[r2SCAN] tetragonal AuLaOSe [P4bm]: r2SCAN gap without the coupling = 1.51 eV